Simulation summary

At the DFT (r2SCAN) level, Au2Mn (space group I4/mmm) shows a volume of the conventional unit cell of 100.6 Å³ and a number of formula units Z of 2.